Simulation summary

compound & symmetry & method & result & experimental value \\
\hline
Sc$_2$O$_2$Te & I4/mmm, #139 & r2SCAN & electronic part of the relative permittivity (ε$_{el}$) 8.58; ionic part of the relative permittivity 45.4; n 2.93; birefringence magnitude 0.455; reflectivity below the band gap 0.241; α$_{el}$ 13.9 Å³ per formula unit & - \\
Cs$_2$GeTe$_4$ & Pnma, #62 & r2SCAN+rVV10 & distance to the convex hull 0.0 meV atom⁻¹; crystal binding energy relative to isolated atoms 2.96 eV atom⁻¹; D$_{calc}$ 5.09 g/cm^3; SOC-corrected formation energy -0.725 eV atom⁻¹ & Cs2GeTe4 (orthorhombic): density 5.06 g/cm³ (single crystal, X-ray density from lattice parameters) \\